Calculated properties

crystal  symmetry  system  method  result
TbAl3(BO3)4  R32  at 300 K  r2SCAN  ω at 50% κph accumulation 107 cm^-1; ω at 90% κph accumulation 287 cm^-1
Na3Fe(SO4)3  R-3  -  r2SCAN+U  3d orbital population per Fe atom (occupied states) 5.6; occupied Fe 3d band center relative to the valence band maximum -5.89 eV; 3p orbital population per S atom (occupied states) 1.2; occupied S 3p band center relative to the valence band maximum -6.08 eV; 2p orbital population per O atom (occupied states) 4.9; occupied O 2p band center relative to the valence band maximum -2.87 eV
MgSc4Se5  I4/m  -  r2SCAN  DOS at the Fermi level 0.54 per eV per atom
AgScW2O8  C2/c  -  r2SCAN  root-mean-square displacement of Ag along one axis at 298 K 0.103 Å; root-mean-square displacement of Sc along one axis at 298 K 0.079 Å; root-mean-square displacement of W along one axis at 298 K 0.071 Å; root-mean-square displacement of O along one axis at 298 K 0.091 Å